First-principles data

PET-OMat-S (machine-learned potential) predicts that ordered Zr0.75Ti0.25AuAl (#12) has an isotropic shear modulus μ (Hill approximation) of 51.10 GPa, a Young's modulus (Voigt–Reuss–Hill average) of 133.7 GPa, a largest normal-mode wavenumber at the simulation cell's Brillouin-zone center of 322.9 cm⁻¹, a Voigt-Reuss-Hill Poisson ratio ν_VRH of 0.308, a polycrystalline P-wave velocity of 4.434 km s⁻¹ and a speed of sound (shear waves, polycrystal) of 2.337 km s⁻¹.
r²SCAN gives Ca1 Cr2 O6 S2 Sr4 (#115) an E_hull of 80 meV per atom, an atomization energy per atom of 5.27 eV per atom and a calculated density of 4.33 g/cm3.
HSE06 gives ordered Mg0.5Cd0.5SnO2 (#65) (remark: doubtful: it includes the strain energy of another functional's geometry) a formation enthalpy of -1.13 eV per atom.
LDA gives Tl2PdHgCl6 (C2/m) a V/N of 24.4 Å³ per atom.
r2SCAN with HSE06 band edges gives VPd2 on c-BN(001) (remark: this method failed its lab check) a Schottky barrier height for electrons of 3.24 eV and a Schottky barrier height for holes of 2.54 eV.
DD-PBE0 gives C8H18N4O6 (#14) a calculated direct band gap of 7.562 eV.
r²SCAN predicts that ordered Mg1.5Zn1.5Y2Mn (#139) has an electronic DOS in a window of about ±0.4 eV centered on the Fermi energy of 0.628 states/eV per atom, a near-EF spin polarization of -23.05 %, a largest normal-mode wavenumber at the simulation cell's Brillouin-zone center of 261.5 cm⁻¹ and a maximum spin magnetic moment on a single atom of 4.294 μ_B.
Boltzmann equation in r2SCAN+rVV10 predicts that Sb2 Si1 Zn1 (#122) (temperature: 300) has a direction-averaged lattice contribution to the thermal conductivity at room temperature from Boltzmann transport theory at the r2SCAN level of 21.45 W m-1 K-1, a κ_lat along the lowest-conductivity axis (T = 300 K, BTE, r²SCAN) of 20.63 W m-1 K-1, a ratio of maximum to minimum directional lattice thermal conductivity at room temperature from the Boltzmann transport equation with the r2SCAN functional of 1.06, a mean fractional phonon linewidth at room temperature from r²SCAN Boltzmann transport calculations of 0.56 % and an off-diagonal fraction κOD/κL at room temperature (BTE, r2SCAN) of 0.61 %.
r2SCAN+rVV10 predicts that amorphous Ge43Si21S36 (remark: a learned potential made the glass) has a harmonic specific heat at 500 K of 0.487 J g⁻¹ K⁻¹ and a harmonic specific heat at 600 K of 0.495 J g⁻¹ K⁻¹.
r2SCAN+rVV10 predicts that ordered BaBr0.5Cl1.5 (#115) has an average atomic basin volume of barium from Bader analysis of 26.8 Å^3, an average atomic basin volume of bromine from Bader analysis of 38.2 Å^3 and an average atomic basin volume of chlorine from Bader analysis of 33.7 Å^3.
r²SCAN gives Mo_W-P_Se in 2H-tungsten diselenide a lowest calculated energy vs. the NN pair (charge -1, separation 4.14 Å) of -0.02 eV, a lowest calculated energy vs. the NN pair (charge -1, separation 4.81 Å) of -0.01 eV and a lowest calculated energy vs. the NN pair (charge -1, separation 5.28 Å) of -0.03 eV.
SevenNet-0 (machine-learned potential) gives Co3 Ge4 Ni1 Zr4 (#121) a V/N of 15.9 Å³ per atom.